DFT results

SevenNet-l3i5 (machine-learned potential) gives HgZnSe2 [P3m1] a shear modulus (VRH average) of 15.80 GPa, a polycrystalline Young's modulus (Hill) of 42.64 GPa, an elastic stiffness coefficient c11 of 65.83 GPa, an elastic stiffness coefficient c12 of 38.20 GPa, an elastic stiffness coefficient c13 of 32.33 GPa and an elastic stiffness coefficient c33 of 89.66 GPa.

PBEsol predicts that AlBN2 [R3m] (-1% biaxial strain in the (11-20) plane) has a shear modulus (VRH average) of 141.9 GPa, a polycrystalline Young's modulus (Hill) of 361.3 GPa, an elastic strain energy of 3.031 meV per atom, an average in-plane stress (σxx + σyy)/2 (tensile > 0) of -5.909 GPa and a Poisson's ratio (Voigt–Reuss–Hill average) of 0.273.

PET-OMAD-S (machine-learned potential) gives Cu3Ni [P-6m2] a shear modulus (VRH average) of 61.66 GPa, a polycrystalline Young's modulus (Hill) of 164.8 GPa, an elastic stiffness coefficient c11 of 261.9 GPa, an elastic stiffness coefficient c12 of 143.5 GPa, an elastic stiffness coefficient c13 of 98.97 GPa and an elastic stiffness coefficient c33 of 302.2 GPa.

PET-OMAD-S (machine-learned potential) gives AlCuPt2 [P4/mmm] a shear modulus (VRH average) of 84.88 GPa, a polycrystalline Young's modulus (Hill) of 222.9 GPa, an elastic stiffness coefficient c11 of 306.0 GPa, an elastic stiffness coefficient c12 of 141.4 GPa, an elastic stiffness coefficient c13 of 159.3 GPa and an elastic stiffness coefficient c33 of 259.0 GPa.

PBEsol gives AlScN2 [R3m] (+0.5% uniaxial strain along [1-100]) a shear modulus (VRH average) of 56.86 GPa, a polycrystalline Young's modulus (Hill) of 153.0 GPa, an elastic strain energy of 0.170 meV per atom, a stress along the uniaxial loading direction (positive for tension) of 0.975 GPa and a Poisson's ratio (Voigt–Reuss–Hill average) of 0.345.

MACE-MPA-0 (machine-learned potential) predicts that NbTaV2O8 [C2/m] has a shear modulus (VRH average) of 71.01 GPa and a polycrystalline Young's modulus (Hill) of 188.0 GPa.

PBEsol gives Al3PN2 [Cmc21] a shear modulus (VRH average) of 79.11 GPa, a polycrystalline Young's modulus (Hill) of 202.2 GPa, a Poisson's ratio (Voigt–Reuss–Hill average) of 0.278, a theoretical Vickers hardness (Hv, empirical model) of 11.95 GPa and a polycrystalline longitudinal elastic wave velocity vl of 9.287 km s⁻¹.

PBEsol predicts that erlichmanite (OsS2) has a shear modulus (VRH average) of 148.5 GPa, a polycrystalline Young's modulus (Hill) of 364.2 GPa, an elastic stiffness coefficient c11 of 499.1 GPa, an elastic stiffness coefficient c12 of 82.71 GPa, an elastic stiffness coefficient c44 of 118.2 GPa and a Poisson's ratio (Voigt–Reuss–Hill average) of 0.226.